Simulation summary

Formula & Symmetry & Case & Functional & Remark & Surface energy σ [J m-2] \\
\hline
tetragonal Rh₃BSn & P4/mbm & (100) face, thickness t = 11.4 Å & SevenNet-0 (machine-learned potential) & - & 1.49 \\
tetragonal Ag₄SnSe₅ & I4/m & (001) face, thickness t = 8.2 Å & BEEF-vdW & doubtful: it includes the strain energy of another functional's geometry & 0.34 \\
monoclinic CuBeGaSe₃ & Cm & (112) face & r2SCAN+rVV10 & - & 0.61 \\
tetragonal Sn₄SbTe₃ & I4/mmm & (101) face & r2SCAN+rVV10 & - & 0.42 \\
MgZrPdAg & F-43m & (110) surface, 18.6 Å film & DFT-r2SCAN & - & 1.31 \\
monoclinic BaSr₃HfSnO₇S & C2/m & (010) face & DFT-r2SCAN & - & 1.09 \\
rhombohedral YCo & R-3m & (0001) face & DFT-r2SCAN & - & 0.72 \\
rhombohedral FeCrO₃ & R-3 & (0001) face & DFT-r2SCAN & - & 1.07 \\
RbAg2NbS4 & I222 & (301) surface & r2SCAN+rVV10 & - & 0.32 \\
TaFeAs & Pnma & (101) surface & DFT-r2SCAN & - & 1.83 \\
monoclinic AgVP₂S₆ & P2/c & (100) face, top layer S, then 2 S & r2SCAN+rVV10 & - & 0.14 \\
WMo2 & Fmmm & (111) surface, ending in half a plane of W over Mo & DFT-r2SCAN & - & 3.40 \\
monoclinic GdTi₄C₂O₄ & P2/m & (11-2) face & DFT-r2SCAN & - & 1.10 \\
orthorhombic Au₂In₂Bi & Cmc2₁ & (100) face, thickness t = 6.4 Å & DFT-HSE06 & doubtful: it includes the strain energy of another functional's geometry & 0.51 \\
Fe₂AlB₂ MAB phase & - & (041) face & DFT-r2SCAN & - & 2.25 \\
BaThO3 & Pm-3m & (310) surface & DFT-r2SCAN & perhaps lowered by a distortion & 0.77 \\
triclinic KNa₂BaFeTi₃Si₄O₁₈ & P1 & (001) face & r2SCAN+U & - & 0.59 \\
tetragonal BaFe₂Si₂ & I4/mmm & (100) face, thickness t = 8.1 Å & DFT-r2SCAN & doubtful: the cells may be in different spin or electronic states, so their differences needn't come from the stated change & 0.61 \\
orthorhombic AgAu₂Al₃O₆ & Cmcm & (310) face & DFT-r2SCAN & - & 1.06 \\
SrMgAu & Pnma & (001) surface, 17.8 Å film & SevenNet-0 (machine-learned potential) & - & 0.41 \\
SrZn2InGa & I4mm & (100) surface, 6.6 Å film & DFT-r2SCAN & - & 0.91 \\
trigonal Zr₂Ta₂GaB₆ & P3m1 & (10-14) face & DFT-r2SCAN & - & 2.39 \\
cubic Ir₂ZnAl & Fm-3m & (110) face, thickness t = 8.5 Å & r2SCAN+SOC & - & 2.28 \\
monoclinic DyS₂ & P2₁/c & (100) face & r2SCAN+rVV10 & - & 0.81 \\